Calculated properties

Q: What does DFT (r2SCAN) give for BaAl4O7 in Pnma (remark: without LO-TO splitting)?
A: The highest zone-center phonon frequency is 974 cm⁻¹.

Task: estimate the DFT (r2SCAN) result for millerite (NiS).
Answer: unscreened plasma energy of free electrons 3.02 eV, least unscreened plasma energy over polarisations 1.34 eV, lowest plasmon 3.58 eV, width of clear window above plasmon 0.00 eV, plasmonic quality −ε1/ε2 at 633 nm 0.14 and sunlight absorbed by an opaque piece 43 %

Q: What does r2SCAN+rVV10 give for orthorhombic AgMgTe2 in Amm2, #38?
A: The wavelength (dip in reflectance) is 500 nm and the reflectance (dip in reflectance) is 15 %.

Task: estimate the DFT (r2SCAN) result for orthorhombic Y3Ni6Zn5 in Immm, #71.
Answer: electrons per atom (filled shells, Y 4d) 2.5, band centre from the Fermi level (filled shells, Y 4d) -2.55 eV, electrons per atom (filled shells, Ni 3d) 9.0, band centre from the Fermi level (filled shells, Ni 3d) -1.82 eV, electrons per atom (filled shells, Zn 3d) 9.9 and band centre from the Fermi level (filled shells, Zn 3d) -7.31 eV